{"formula": "AgAl₄InSe₈", "sg": "P-42m", "xc": "PET-OMAD-S+D3(BJ) (machine-learned potential)", "conventional cell volume [Å³]": 329.0, "number of formula units Z": 1}
{"formula": "cesium strontium bromide (CsSrBr₃)", "sg": "P4/mbm", "xc": "PBEsol", "conventional cell volume (10 atoms) [Å³]": 396.8}